Computed values

Formula, Symmetry, Method, Result
Sr2MgSbO6, Fm-3m, DFT (r2SCAN), "sizes of spin moments (with spin-orbit coupling, O) 0.16 μB; net spin moment (with spin-orbit coupling) 1.00 μB per formula unit"
ZrCoIr, Imma, DFT (r2SCAN), "sizes of spin moments (with spin-orbit coupling, Co) 1.72 μB; sizes of spin moments (with spin-orbit coupling, Ir) 0.20 μB; net spin moment (with spin-orbit coupling) 1.77 μB per formula unit"
TlCe2S6, Immm, r²SCAN+rVV10, "sizes of spin moments (with spin-orbit coupling, Ce) 0.52 μB; net spin moment (with spin-orbit coupling) 0.97 μB per formula unit"
KGaPaCl6, P-31c, r²SCAN+rVV10, "sizes of spin moments (with spin-orbit coupling, Pa) 0.86 μB; net spin moment (with spin-orbit coupling) 0.93 μB per formula unit"
CuAuF6, P2_1/c, DFT (r2SCAN), "sizes of spin moments (with spin-orbit coupling, Cu) 0.92 μB; sizes of spin moments (with spin-orbit coupling, Au) 0.66 μB; net spin moment (with spin-orbit coupling) 0.07 μB per formula unit"
YMnInTe3, Pnma, r²SCAN+rVV10, "sizes of spin moments (with spin-orbit coupling, Mn) 4.22 μB"
Cs3Tl2PuO6, C2/m, DFT (r2SCAN), "sizes of spin moments (with spin-orbit coupling, Pu) 1.06 μB; net spin moment (with spin-orbit coupling) 0.96 μB per formula unit"
Eu2ScSbO6, Fm-3m, DFT (r2SCAN), "sizes of spin moments (with spin-orbit coupling, Eu) 6.85 μB; net spin moment (with spin-orbit coupling) 13.96 μB per formula unit"
CeYCu2O2Te2, P4mm, DFT (r2SCAN), "sizes of spin moments (with spin-orbit coupling, Ce) 0.87 μB"
ScCoRhSn, F-43m, DFT (r2SCAN), "sizes of spin moments (with spin-orbit coupling, Co) 1.53 μB"
K3Ba2AmO6, C2/m, DFT (r2SCAN), "sizes of spin moments (with spin-orbit coupling, Am) 3.86 μB; net spin moment (with spin-orbit coupling) 3.86 μB per formula unit"
SrCaIrO6, P-31c, DFT (r2SCAN), "sizes of spin moments (with spin-orbit coupling, Ir) 0.33 μB; net spin moment (with spin-orbit coupling) 0.89 μB per formula unit"